First-principles data

HSE06 run on TlSrMg3V3O12 in C2/c, temperature: 300 finished: κ_L along the highest-κ_L direction (HSE06, 300 K) = 1.79 W/(m K), orientation-averaged phonon thermal conductivity at 300 K excluding phonon-isotope scattering (BTE with the HSE06 hybrid functional) = 1.43 W/(m K), four-phonon scattering rate normalized to the total rate for heat-carrying phonons at 300 K (BTE at the HSE06 level) = 13.9 %, phonon mean free path at 50% cumulative lattice thermal conductivity at 300 K (BTE, HSE06) = 3.7 nm, HSE06 lattice thermal conductivity in the a direction at 300 K from the phonon BTE = 1.33 W/(m K), κ_lat along the b axis at 300 K from the phonon Boltzmann equation in HSE06 = 1.17 W/(m K)